When orthorhombic B1 Cu1 Zr1 (Cmcm) is calculated with r2SCAN, the energy of formation is -0.6 eV per atom.

We ran MACE-MPA-0 (machine-learned potential) on monoclinic Pb3 Se4 Sn1 (C2/m) and found that its energy of formation is -0.5 eV per atom.

When CaMn2O4 (Pbcm) is calculated with PBE0, the energy of formation is -2.3 eV per atom.

When monoclinic Cr1 I6 V1 (C2/c) is calculated with r2SCAN+U+rVV10, the energy of formation is -0.6 eV per atom.

We ran r2SCAN on orthorhombic Al5 Co6 Si1 (Cmmm) and found that its energy of formation is -0.5 eV per atom.

We ran r2SCAN on hexagonal Al1 Co1 Pt1 (P6₃/mmc) (remark: doubtful) and found that its energy of formation is -0.5 eV per atom.

We ran r2SCAN on orthorhombic Cu2 In1 La2 (Pbam) and found that its energy of formation is -0.4 eV per atom.

We ran HSE06 on cubic Mg6 O8 Ti1 (Fm3̄m) and found that its energy of formation is -2.9 eV per atom.

When tetragonal O5 Ti1 W1 (P4/n) is calculated with r2SCAN+U, the energy of formation is -2.6 eV per atom.

We ran r2SCAN on rhombohedral N1 Sn1 Ti6 (R3̄m) and found that its energy of formation is -0.7 eV per atom.

When K27Li5Si32 (P1) is calculated with HSE06, the energy of formation is -0.1 eV per atom.

When CaMgCu2Al2 (P-3m1) is calculated with PBEsol, the energy of formation is -0.2 eV per atom.